tetragonal KCuMoS₄ [I-4] by DFT (r2SCAN) => net magnetisation 0.00 μB per formula unit
orthorhombic YCoMnO₅ [Pbam] by r2SCAN+U => net magnetisation 0.00 μB per formula unit
NdAuAl [Pnma] by DFT (r2SCAN) (remark: 4f moments left out) => net magnetisation 0.00 μB per formula unit
rhombohedral Sn₃Ir₂Te₃ [R-3] by DFT (r2SCAN) => net magnetisation 0.00 μB per formula unit
NaLi2MoO4 [I-42m] by DFT-PBEsol (remark: another spin order may be lower) => net magnetisation 1.00 μB per formula unit
tetragonal W₃Ni [P4/mmm] by DFT (r2SCAN) (remark: the magnetic order is undecided) => net magnetisation 0.00 μB per formula unit
monoclinic Rb₃HfAsS₂ [Cm] by DFT-PBE => net magnetisation 0.00 μB per formula unit
orthorhombic Tl₃CoO₆ [Cmc2₁] by r2SCAN+U => net magnetisation 0.00 μB per formula unit
cubic Sr₂SbVO₆ [Fm-3m] by PBE+U (remark: another spin order may be lower) => net magnetisation 2.0 μB per formula unit
orthorhombic LiAgS [Cmcm] by vdW-DF-cx => net magnetisation 0.00 μB per formula unit
orthorhombic GdNiGe [Pnma] by DFT (r2SCAN) => net magnetisation 0.00 μB per formula unit
V15AsP64 [C2] by DFT (r2SCAN) (remark: the magnetic order is undecided) => net magnetisation 2.13 μB per formula unit